crystal, space group, method, number of 3d electrons per titanium atom in filled states, occupied Ti 3d band centre relative to the VBM [eV], number of 3p electrons per chlorine atom in filled states, occupied Cl 3p band centre relative to the VBM [eV]
Cl3Ti, No. 2, r2SCAN+U+rVV10, 2.4, -2.57, 5.4, -3.26